Calculated properties

* HfLa₂Se₅ (Pnma, orthorhombic): r²SCAN electron effective mass along [010] 0.70 m_0, conduction-band effective mass along c 0.77 m_0, conduction-band effective mass along a 0.93 m_0